DFT results

crystal  space group  system  method  remark  tensile surface stress averaged over directions [N/m]
Mn1 O5 Se2  C2/c  (110)-oriented surface, outermost layer Se, subsurface O  r2SCAN+U  -  1.1
Ni1 Sc1 Si1  Pnma  (100)-oriented surface, outermost layer Sc, subsurface Ni  r2SCAN  -  1.5
C1 O5 Ti4  C2/m  (100)-oriented surface, outermost layer TiO₂, subsurface Ti₂CO  r2SCAN+U  -  -0.5
ScAg4  I4/m  (110) surface, ending in Ag over Ag and Sc  r2SCAN  -  0.9
B1 Ni3  Pnma  (100)-oriented surface, outermost layer Ni, subsurface B  r2SCAN  -  3.6
O5 Sr1 Ti1 V1  C2/c  (100)-oriented surface, outermost layer O, subsurface O and SrTiVO  r2SCAN  -  1.9
DyCuAs2  P4/nmm  (001) surface, ending in half a plane of As over Dy  r2SCAN  -  -0.2
Hg1 Mg1 S2  P3m1  (112̄0)-oriented surface, outermost layer Hg1 Mg1 S2, subsurface Hg1 Mg1 S2  r2SCAN  -  0.2
michenerite (BiPdTe)  -  (100)-oriented surface, outermost layer BiTe, subsurface 2 Pd  r2SCAN+rVV10  -  0.9
Ba3Zn4Si2  C2/m  (20-1) surface, ending in Zn over Ba  r2SCAN  -  0.2
ε1-Cu₃Ge  Pmmn  (001)-oriented surface, outermost layer CuGe, subsurface 2 Cu  r2SCAN  -  2.0
kusachiite (Bi₂CuO₄)  -  (110)-oriented surface, outermost layer half a plane of Bi, subsurface 2 O  r2SCAN  -  0.0
C15 CaNi₂  -  (100)-oriented surface, outermost layer half a plane of Ni, subsurface Ca  r2SCAN  -  1.9
Ca1 Se2 Sr1  R3̄m  (213̄4)-oriented surface, outermost layer Ca1 Se2 Sr1, subsurface Ca1 Se2 Sr1  r2SCAN+rVV10  -  0.5
C1 Ca3 Ir2  C2/c  (101)-oriented surface, outermost layer Ca, subsurface Ir  r2SCAN  -  1.2
ScMnAsO  P4/nmm  (100) surface, ending in ScMnAsO over ScMnAsO  r2SCAN  -  -0.3
La21Mn8Sn7C12  Fm-3m  (110) surface, ending in 2 Sn over 2 La and 5 La  r2SCAN  -  0.5
In1 Se1  I4/mmm  (101)-oriented surface, outermost layer Se, subsurface In  r2SCAN  -  1.4
H6 Mg1 Sr2  P3̄m1  (0001)-oriented surface, outermost layer Sr, subsurface 3 H  r2SCAN  -  0.3
CuIn5S8  F-43m  (110) surface, ending in half a plane of In2S4 over CuIn3S4  r2SCAN  -  0.3
Ga9 Pd2 Yb3  Immm  (001)-oriented surface, outermost layer Yb, subsurface 2 Ga  r2SCAN  -  1.0
Ru2 Sc1 Ta1  P4/mmm  (101)-oriented surface, outermost layer half a plane of Sc, subsurface Ru  r2SCAN  -  1.6
Ag3 Pd1 Sc4  P4/mmm  (110)-oriented surface, outermost layer Ag3 Pd1 Sc4, subsurface Ag3 Pd1 Sc4  r2SCAN  -  1.1
Al1 Ga1 Sb2  R3m  (112̄0)-oriented surface, outermost layer Al1 Ga1 Sb2, subsurface Al1 Ga1 Sb2  r2SCAN+rVV10  -  0.5
Ir4Si5  P21/m  (100) surface, ending in Si over IrSi  r2SCAN  -  -0.2
Ga2AlSb3  I-4m2  (100) surface, ending in Ga2AlSb3 over Ga2AlSb3  r2SCAN+rVV10  -  0.5
perovskite DyFeO₃  -  (001)-oriented surface, outermost layer 2 O, subsurface O  r2SCAN+U  4f levels left out  2.2
La1 Ru1 Si2  P2₁/m  (101̄)-oriented surface, outermost layer La, subsurface Ru  r2SCAN  -  1.8
Ag2 Ba1 Ca1 Sb2  P3̄m1  (0001)-oriented surface, outermost layer half a plane of Ca, subsurface Ag  r2SCAN+rVV10  -  -0.3
fergusonite HoNbO₄  -  (110)-oriented surface, outermost layer HoO, subsurface O  r2SCAN  4f levels left out  1.4
Nb3 Te1  Pm3̄n  (100)-oriented surface, outermost layer half a plane of Nb, subsurface Nb₂Te  r2SCAN  -  1.4
Ge3 V5  I4/mcm  (110)-oriented surface, outermost layer half a plane of Ge, subsurface 2 V  r2SCAN  -  2.1